DFT results

compound; space group; case; theory; remark; result
Y10SiSb5; Pmc21; -; r2SCAN+rVV10; -; "mean Bader charge (Y) 1.32 e; mean Bader charge (Si) -2.56 e; mean Bader charge (Sb) -2.08 e"
Ac2 Ni1 Np1 O8; #2; -; r2SCAN+U; -; mean electron mass 24.00 m_e
Rb2 S4 Te1; #12; -; r2SCAN+rVV10; -; "energy above hull 0.0 meV/atom; cohesive energy 3.11 eV/atom; density 3.52 g/cm³; formation energy with spin-orbit coupling -0.754 eV/atom"
As1 Se2 Te1; #1; -; r2SCAN+rVV10; -; "electron mass within layers 1.1 m_e; electron density of states mass 1.2 m_e; effective density of conduction states at 300 K 3.5e+19 per cm³; distance to the next conduction band 0.13 eV; hole mass 1.0 m_e; hole mass within layers 1.1 m_e"
Fe3 In1 Rh4; #123; -; r2SCAN+DMFT at 600 K with a fixed double counting, paramagnetic; -; "paramagnet's gap by DMFT 0.0 eV; largest instantaneous local moment along one axis by DMFT 3.06 μB; paramagnet's largest lasting local moment along one axis by DMFT 2.90 μB"
Pt5 Pu1; #216; -; r2SCAN; -; largest spin moment within a sphere 4.46 μB
HfZr3O8; P1; O vacancy, site 1a at 0.34 0.36 0.4; HSE06; further charges may be stable; "zero phonon line (hole capture at charge +1) 3.65 eV; relaxation energy (hole capture at charge +1) 1.11 eV; mean phonon energy (hole capture at charge +1) 54 meV; lower bound on the Huang Rhys factor (hole capture at charge +1) 20.4; classical barrier to nonradiative capture (hole capture at charge +1) 1.45 eV; emission peak if radiative (hole capture at charge +1) 2.54 eV"
Pd1 Se4 Sn1; -; two-dimensional crystal; r2SCAN; -; electron affinity 5.16 eV